DFT results

Formula & Symmetry & System & Theory & Remark & Result \\
\hline
PtPd$_5$Fe$_4$ & P4/mmm & - & r²SCAN & - & mean Fe Bader volume 11.0 Å^3; mean Pd Bader volume 15.8 Å^3; mean Pt Bader volume 16.6 Å^3 \\
SnMgAgNaS$_4$ & I$\bar{4}$ & - & MACE-MPA-0 (machine-learned potential) & - & B$_0$ 40 GPa \\
AlLiK$_2$P$_2$ & Ibam & aluminum-site vacancy, in the growth that favours it most & r2SCAN with HSE06 band edges & further charges may be stable & formation energy E$_f$ of the defect with charge +2 for a Fermi level at the top of the valence band 1.33 eV; formation energy E$_f$ of the defect with charge +1 for a Fermi level at the top of the valence band 2.22 eV; formation energy E$_f$ of the defect with charge -1 for a Fermi level at the top of the valence band 4.10 eV; formation energy E$_f$ of the defect with charge -2 for a Fermi level at the top of the valence band 4.83 eV; formation energy E$_f$ of the defect with charge -3 for a Fermi level at the top of the valence band 6.53 eV \\
CoV$_7$ & I4/mmm & - & r²SCAN & - & T$_C$ 117 K; magnetic transition temperature (MFA) 152 K; θ$_{CW}$ 148 K; magnon band width 138 meV \\
glassy Si–Se–S (18 at.% Si, 31 at.% Se and 51 at.% S) & - & - & r2SCAN with HSE06's shift & a learned potential made the glass & real part of the refractive index at 1550 nm 2.044 \\
MoAgF$_6$ & P$\bar{1}$ & - & r2SCAN+U & - & DOS effective mass m$_d$* of the conduction band 5.3 m_0; electron effective density of states (Nc) at 300 K 3.1e+20 cm⁻³; splitting between the lowest CB and the next like-spin CB 0.03 eV; exchange splitting between the conduction band minima of the two spin channels 0.59 eV; valence-band hole effective mass 3.0 m_0; hole DOS effective mass 2.4 m_0 \\
UAgSmO$_5$ & P$\bar{1}$ & - & r2SCAN+rVV10 & - & enthalpy of formation -2.92 eV atom⁻¹ \\
NpU$_2$Rb$_3$O$_9$ & P$\bar{3}$m1 & - & HSE06 & - & calculated direct gap E$_g$^dir 3.12 eV \\
PrLiO$_2$ & P2$_1$/c & - & r²SCAN & - & V$_{zz}$ at the Li nucleus -0.114 ×10²¹ V/m²; Li-site field-gradient asymmetry parameter 0.90; absolute value of the nuclear quadrupole coupling constant of lithium 0.111 MHz; highest pure quadrupole resonance frequency of lithium 0.062 MHz \\
Pt$_5$Rh$_7$ & C2/m & - & r²SCAN & the magnetic order is undecided & maximum local moment m$_{max}$ 0.39 Bohr magnetons; μ$_{0M}$ 0.20 T; abs(P(E$_F$)) 17 %; energy change from FM to the most stable non-FM ordering 1 meV per magnetic atom \\
CaGeP$_2$O$_8$ & C2/c & - & r2SCAN+U, at the ground state's structure & - & estimated energy of the trivalent cerium 5d state below the bottom of the conduction band 0.83 eV \\
Ag3MgF7 & C2/m & - & r²SCAN & - & V$_{zz}$ at the Mg nucleus 1.09 ×10²¹ V/m²; Mg-site field-gradient asymmetry parameter 0.14; absolute value of the nuclear quadrupole coupling constant of magnesium 5.26 MHz; highest pure quadrupole resonance frequency of magnesium 1.57 MHz \\